Calculated properties

| crystal | space group | functional | result |
|---|---|---|---|
| NaK2Cl3 | I4/mmm | PBE | cell volume (Z = 2) 351.7 Å³ |
| TiMoIr4 | F-43m | PBEsol | cell volume (Z = 4) 369.7 Å³; volume per atom 15.41 Å³ |
| CuAgBr2 | R3m | PBEsol | cell volume (hexagonal axes) 301.6 Å³; number of formula units Z 3; volume per atom 25.13 Å³ |
| HTiS2 | Cmcm | LDA | cell volume (Z = 4) 227.9 Å³ |
| ZnAg2La6 | P-3m1 | PET-MAD-S 1.6 (machine-learned potential) | cell volume 267.5 Å³; number of formula units Z 1 |
| Zr2CaBaO6 | Fm-3m | MACE-MPA-0+D3(BJ) (machine-learned potential) | cell volume 587.3 Å³; number of formula units Z 4 |
| NbTa2HfC3 | R3m | r2SCAN | cell volume (hexagonal axes) 268.0 Å³; number of atoms in the cell 21 |
| SnMgGeBr6 | P4_2nm | r2SCAN+rVV10 | cell volume 551.2 Å³; number of atoms in the cell 18; volume per atom 30.62 Å³ |